| compound | space group | theory | remark | result |
|---|---|---|---|---|
| Cd3SSe2 | #8 | PET-MAD-S 1.6 (machine-learned potential) | - | unit cell volume 331.6 Å³; number of formula units Z 2 |
| Ti2NiBeP2 | #31 | DFT-r2SCAN | - | unit cell volume (12 atoms) 145.0 Å³ |
| Ti2VO5 | C2/c | DFT-HSE06 | - | unit cell volume 339.2 Å³; number of formula units Z 4; volume per atom 10.60 Å³ |
| TiRh2Cu | P4/mmm | PET-OMat-S (machine-learned potential) | - | unit cell volume 55.04 Å³; number of formula units Z 1 |
| Al3Ge | P63/mmc | DFT-PBE | - | unit cell volume (Z = 2) 138.3 Å³; volume per atom 17.29 Å³ |
| SiGe3S8 | #121 | r2SCAN+D3(BJ) | - | unit cell volume 522.2 Å³; number of atoms in the cell 24 |
| Ba2AgO2Cl | P-6m2 | r2SCAN+rVV10 | - | unit cell volume 153.8 Å³; number of formula units Z 1 |
| Cu2CdSnSe3S | #8 | HSE03 | - | unit cell volume (Z = 2) 384.6 Å³; volume per atom 24.04 Å³ |
| Ba2ReO4 | #139 | DFT-r2SCAN | - | unit cell volume 217.7 Å³; number of atoms in the cell 14; volume per atom 15.55 Å³ |
| Na2LiNiSbO5 | #2 | r2SCAN+U | - | unit cell volume (20 atoms) 213.2 Å³; volume per atom 10.66 Å³ |
| Cs2Sn2Cl3Br3 | #115 | DFT-PBE | - | unit cell volume 386.5 Å³; number of formula units Z 1 |
| Sr2CaV2O7 | #38 | DFT-PBEsol | - | unit cell volume (Z = 4) 566.3 Å³; volume per atom 11.80 Å³ |
| ZnAl2Se4 | #82 | r2SCAN+rVV10 | - | unit cell volume 332.6 Å³; number of atoms in the cell 14 |
| Sr2La8ZrSi5O26 | #1 | DFT-r2SCAN | - | unit cell volume (42 atoms) 608.2 Å³ |
| CsSbS2 | #14 | rVV10 | - | unit cell volume (Z = 4) 526.7 Å³; volume per atom 32.92 Å³ |
| FeRuAu2O8 | #82 | SevenNet-0 (machine-learned potential) | doubtful: it relaxed to a cell whose proportions differ from the given one's by over 8% | unit cell volume (Z = 2) 276.5 Å³ |
| PbF2 | Fm-3m | DFT (LDA) | - | unit cell volume (12 atoms) 194.3 Å³; volume per atom 16.19 Å³ |
| ZnInAlSe4 | I-4 | r2SCAN+rVV10 | - | unit cell volume (14 atoms) 356.4 Å³; volume per atom 25.46 Å³ |
| TaNbC2 | #123 | DFT (LDA) | - | unit cell volume 43.38 Å³; number of atoms in the cell 4 |
| Ca4Pt4SiGe3 | #146 | DFT-r2SCAN | - | unit cell volume (hexagonal axes) 796.7 Å³; number of formula units Z 3 |
| Hf3ScBi2As2 | #156 | DFT-r2SCAN | - | unit cell volume (8 atoms) 181.4 Å³ |
| Y5Zn | P4/mmm | DFT-HSE06 | - | unit cell volume (Z = 1) 182.5 Å³ |
| pyrite-type MnTe2 | - | r2SCAN+D4 | - | unit cell volume (Z = 4) 329.6 Å³ |
| TiVS2 | #162 | MACE-MPA-0 (machine-learned potential) | - | unit cell volume (Z = 3) 167.6 Å³ |